First-principles data

formula, method, interface energy [J m-2]
HfC on InAlAs2(001), r²SCAN, 1.02